Simulation summary

r2SCAN meta-GGA gives cubic sodium iridium tin hydride NaIrSnH6 in F-43m, no. 216 a cell volume (36 atoms) of 393.8 Å³.